{"compound": "FeTaO4", "space_group": "C2/m", "method": "r2SCAN+U+rVV10", "unit cell volume [Å³]": 305.0, "number of formula units Z": 4, "volume per atom [Å³]": 12.71}
{"compound": "TaRh2", "space_group": "C2/m", "method": "HISS", "unit cell volume (6 atoms) [Å³]": 90.08, "volume per atom [Å³]": 15.01}
{"compound": "CdGeTe2", "space_group": "Pnma", "method": "r2SCAN+rVV10", "cell volume (Z = 4) [Å³]": 505.9}
{"compound": "V3Ni10Cu5Pb2", "space_group": "Pmm2", "method": "DFT (r2SCAN)", "volume of the unit cell [Å³]": 262.8, "number of formula units Z": 1, "volume per atom [Å³]": 13.14}
{"compound": "PbLu2Se4", "space_group": "Cmc2_1", "method": "HSE06+D3", "unit cell volume (Z = 4) [Å³]": 718.5, "volume per atom [Å³]": 25.66}
{"compound": "K2MoCl4F2", "space_group": "P-1", "method": "r2SCAN+U", "cell volume V [Å³]": 208.7, "number of atoms in the cell": 9, "volume per atom [Å³]": 23.19}
{"compound": "ordered In0.25Al0.75As", "space_group": "Pmm2", "method": "DFT-PBEsol", "unit cell volume (8 atoms) [Å³]": 192.8}
{"compound": "Sr2ZrSnO6", "space_group": "P2_1/c", "method": "rigid-ion Morse (force field)", "unit cell volume (Z = 2) [Å³]": 274.0}
{"compound": "BaAu2SnS4", "space_group": "I222", "method": "hybrid DFT (HSE06)", "unit cell volume (16 atoms) [Å³]": 435.6, "volume per atom [Å³]": 27.22}
{"compound": "BeCdO2", "space_group": "Pmn21", "method": "DFT (r2SCAN)", "unit-cell volume [Å³]": 81.78, "number of formula units Z": 2}
{"compound": "Ba2FeTaO6", "space_group": "R-3m", "method": "DFT (r2SCAN)", "unit cell volume (hexagonal axes, Z = 6) [Å³]": 807.0}
{"compound": "SrAgAl6", "space_group": "P4/mmm", "method": "DFT-PBEsol", "unit cell volume (Z = 1) [Å³]": 163.2}
{"compound": "Ir8Ga", "space_group": "I4/mmm", "method": "DFT (r2SCAN)", "cell volume V (Z = 2) [Å³]": 258.1}
{"compound": "HoPd2Al3", "space_group": "P6/mmm", "method": "DFT (r2SCAN)", "unit-cell volume (Z = 1) [Å³]": 103.7}
{"compound": "rock-salt InP", "space_group": "Fm-3m", "method": "DFT-PBEsol", "unit cell volume (Z = 4) [Å³]": 162.7}
{"compound": "Pt5AlSi", "space_group": "P4/mmm", "method": "r2SCAN+SOC", "cell volume (7 atoms) [Å³]": 105.2}
{"compound": "BaPbTi2O6", "space_group": "Fm-3m", "method": "DFT-PBEsol", "cell volume (Z = 4) [Å³]": 491.2}
{"compound": "Ba3Tl2O6", "space_group": "I4/mmm", "method": "LAK", "unit-cell volume [Å³]": 421.1, "number of formula units Z": 2}
{"compound": "Zr5Se8", "space_group": "R-3m", "method": "MACE-MPA-0 (machine-learned potential)", "cell volume V (hexagonal axes) [Å³]": 938.3, "number of formula units Z": 3}
{"compound": "La4PbSb2", "space_group": "I-42d", "method": "SevenNet-0 (machine-learned potential)", "cell volume (Z = 4) [Å³]": 935.7, "volume per atom [Å³]": 33.42}
{"compound": "TaPt3", "space_group": "I4/mmm", "method": "MACE-MPA-0 (machine-learned potential)", "cell volume [Å³]": 254.0, "number of atoms in the cell": 16}
{"compound": "TlCoCl3", "space_group": "P6_3/mmc", "method": "r2SCAN+U", "unit cell volume [Å³]": 247.5, "number of formula units Z": 2}
{"compound": "Na2PbHg3Cl12", "space_group": "C2/m", "method": "HSE06+D3", "volume of the unit cell (Z = 2) [Å³]": 956.5}
{"compound": "CsRuIrAs2", "space_group": "I-4m2", "method": "DFT (r2SCAN)", "volume of the unit cell (Z = 2) [Å³]": 243.5}
{"compound": "WReS2Se2", "space_group": "P3m1", "method": "PBE+D3(BJ)", "cell volume (Z = 1) [Å³]": 109.8}
{"compound": "Li3NbO4", "space_group": "I-42m", "method": "DFT (r2SCAN)", "unit cell volume [Å³]": 181.1, "number of formula units Z": 2, "volume per atom [Å³]": 11.32}
{"compound": "Ni3PdAg", "space_group": "C2/c", "method": "PET-OMat-S (machine-learned potential)", "unit cell volume (Z = 4) [Å³]": 262.5}
{"compound": "BaAl2Ge", "space_group": "Pnma", "method": "DFT (r2SCAN)", "unit cell volume [Å³]": 397.6, "number of atoms in the cell": 16, "volume per atom [Å³]": 24.85}
{"compound": "K10O3I4", "space_group": "I4/mmm", "method": "DFT (r2SCAN)", "volume of the unit cell (Z = 2) [Å³]": 1081}
{"compound": "PtB", "space_group": "R-3m", "method": "DFT (LDA)", "cell volume (hexagonal axes) [Å³]": 133.8, "number of formula units Z": 6}
{"compound": "Ga5Al2P4Sb3", "space_group": "R3m", "method": "PET-OMAD-S (machine-learned potential)", "volume of the conventional unit cell (hexagonal axes) [Å³]": 993.3, "number of formula units Z": 3}
{"compound": "Sr2CoZnO2Se2", "space_group": "P3m1", "method": "r2SCAN+rVV10", "remark": "not the ground state", "volume of the conventional unit cell [Å³]": 160.6, "number of atoms in the cell": 8}